Na4Tl3CoO8 in R-3m was studied in DFT (r2SCAN), where its occupation n_2p per O atom equals 5.0 and its mean energy of the filled oxygen 2p states measured from the valence band edge equals -2.42 eV.
Within DFT (r2SCAN), Zr6N5 in C2/m, no. 12 is found to have an occupation n_4d per Zr atom of 2.6, a normalized first moment of the occupied Zr 4d projected density of states about EF of -3.62 eV, an occupation n_2p per N atom of 4.1 and a normalized first moment of the occupied N 2p projected density of states about EF of -5.35 eV.
Within DFT (r2SCAN), LaEuGe2O7 in C2 is found to have an occupation n_5d per La atom of 1.1, a mean energy of the filled lanthanum 5d states measured from the valence band edge of -2.64 eV, an occupation n_4f per La atom of 0.2, a mean energy of the filled lanthanum 4f states measured from the valence band edge of -1.69 eV, an occupation n_5d per Eu atom of 1.1 and a mean energy of the filled europium 5d states measured from the valence band edge of -2.63 eV.
Within DFT (r2SCAN), MgCo6As3P in P-6m2, no. 187 is found to have an occupation n_3d per Co atom of 8.0, a normalized first moment of the occupied Co 3d projected density of states about EF of -2.01 eV, an occupation n_4s per As atom of 1.6, a normalized first moment of the occupied As 4s projected density of states about EF of -12.34 eV, an occupation n_4p per As atom of 3.9 and a normalized first moment of the occupied As 4p projected density of states about EF of -4.83 eV.
Hf2Ni2Bi in P4/mbm, no. 127 was studied in DFT (r2SCAN), where its occupation n_5d per Hf atom equals 3.1, its normalized first moment of the occupied Hf 5d projected density of states about EF equals -2.67 eV, its occupation n_3d per Ni atom equals 8.9, its normalized first moment of the occupied Ni 3d projected density of states about EF equals -2.25 eV, its occupation n_6s per Bi atom equals 1.6 and its normalized first moment of the occupied Bi 6s projected density of states about EF equals -12.18 eV.
Within DFT (r2SCAN), LaNi3PdGa in P2/m, no. 10 is found to have an occupation n_5d per La atom of 2.3, a normalized first moment of the occupied La 5d projected density of states about EF of -2.90 eV, an occupation n_4f per La atom of 0.2, a normalized first moment of the occupied La 4f projected density of states about EF of -2.00 eV, an occupation n_3d per Ni atom of 8.9 and a normalized first moment of the occupied Ni 3d projected density of states about EF of -1.76 eV.
Within r2SCAN+U+rVV10, KFeH4P4O14 in P-1, no. 2 is found to have an occupation n_3p per P atom of 1.1, a mean energy of the filled phosphorus 3p states measured from the valence band edge of -5.45 eV, an occupation n_2p per O atom of 5.0 and a mean energy of the filled oxygen 2p states measured from the valence band edge of -2.90 eV.
Within r2SCAN+rVV10, RbSrAsS4 in P21/m, no. 11 is found to have an occupation n_4p per Rb atom of 6.0, a mean energy of the filled rubidium 4p states measured from the valence band edge of -9.90 eV, an occupation n_4s per As atom of 1.4, a mean energy of the filled arsenic 4s states measured from the valence band edge of -12.70 eV, an occupation n_4p per As atom of 2.8 and an occupation n_3p per S atom of 4.8.